1. Mn3 O6 Ti1 (space group R3): r²SCAN+U total magnetic moment per atom 0.30 μB per atom